First-principles data

## m-zirconia, yttrium–magnesium defect pair (YZr–MgZr)
HSE06 hybrid DFT results
defect magnetic moment μ in the q = 0 state: 1 μB
defect magnetic moment μ in the q = -1 state: 0 μB
defect magnetic moment μ in the q = -3 state: 0 μB

## BaSnF6 in R-3m, +2% uniaxial strain along [11-20]
PBEsol+D3 results
V/N: 15.1 A^3/atom

## VSr₅N₅ in Pbcm, orthorhombic
r2SCAN meta-GGA results
electric field gradient (EFG) V_zz at vanadium nuclei: -2.63 ×10²¹ V/m²
asymmetry parameter of the electric field gradient at V: 0.31
V NQCC (absolute value): 3.30 MHz
highest V NQR frequency: 0.701 MHz

## CoY₂Ca in P4/mmm, tetragonal
r2SCAN meta-GGA results
N_3d(E_F) of Ca in states/(eV·Ca atom): 0.39
N_4d(E_F) of Y in states/(eV·Y atom): 0.47
N_3d(E_F) of Co in states/(eV·Co atom): 0.14

## MgLi₂H₄ in Pbam, orthorhombic
HSE06 hybrid DFT results
computed direct gap E_g^dir: 5.20 eV
computed electronic band gap E_g with SOC included: 4.57 eV

## Au₄Cr in I4/m, tetragonal
r2SCAN meta-GGA results
dω_max/dP: 3.2 cm-1/GPa
Grüneisen parameter γ_i of the highest-wavenumber mode: 2.60
minimum mode Grüneisen parameter γ_min (ω ≥ 50 cm-1): 2.6
K_0: 143 GPa

## Pt₆RhRu₂ in C2/m, monoclinic
r2SCAN meta-GGA results
unscreened Drude plasma energy: 6.04 eV
lowest principal unscreened plasma frequency: 5.57 eV
plasmonic figure of merit −ε′/ε″ at 633 nm: 1.1
solar absorptance at zero transmittance: 19 %
VLT (10 nm film): 13 %
spectral width of the hyperbolic regime: 0.00 eV

## Rh₆LaGeAs₃ in P6̄m2, hexagonal
r2SCAN meta-GGA results
L*: 78
a* (CIELAB colour): -3
CIE b*: 1
CIELAB chroma C*: 3

## C₃₈H₃₀CuN₄O₄ in P1̄, triclinic
r²SCAN+rVV10 shifted to the HSE06 gap results
photon energy hν at the 1 per micron onset of direct absorption: 3.06 eV
computed absorption onset relative to the band gap: 0.27 eV
photon energy hν at the 10 per micron onset of direct absorption: 3.34 eV
α_dir(589 nm): 0.00 per μm
η_max of an ideal 0.5 μm thick solar cell (direct transitions only): 3.5 %

## ZnCdBa₂O₂S₂ in P3m1, trigonal
rVV10 results
remark: without LO-TO splitting
maximum zone-center phonon frequency (no LO-TO splitting): 553 1/cm

## Ga₂Ti₃HfN₂ in P3m1, trigonal
SevenNet-0 (machine-learned potential) results
V/N: 13.9 A^3/atom

## tetradymite Bi₂Te₂S, nitrogen atom occupying a sulfur lattice site (NS), at the chemical potential limit most favorable to the defect
r²SCAN+rVV10 with HSE06 band edges results
defect formation energy with E_F halfway between the VBM and CBM: 3.31 eV